rock-salt KF by PBE+D3 → unit cell volume (8 atoms) 152.8 Å³
PdCo3Si4 (R3) by DFT-PBE → conventional cell volume (hexagonal axes) 281.3 Å³, number of formula units Z 3, volume per atom 11.72 Å³
Sr4Po3S (Pm-3m, #221) by DFT (r2SCAN) → conventional cell volume (Z = 1) 299.2 Å³
Al2GaBN4 (P2/m, #10) by DFT-PBEsol → cell volume V 65.41 Å³, number of formula units Z 1
Cu5BaSe4 (I-4, #82) by DFT (r2SCAN) → unit-cell volume 391.6 Å³, number of atoms in the cell 20
InCdBa2 (Immm, #71) by DFT-PBEsol → volume of the unit cell 288.0 Å³, number of atoms in the cell 8
Hf5Tl (P-62m) by DFT (r2SCAN) → cell volume V (6 atoms) 133.1 Å³, volume per atom 22.18 Å³
GaNaF4 (Cmc2_1, #36) by DFT (r2SCAN) → unit cell volume (Z = 4) 304.6 Å³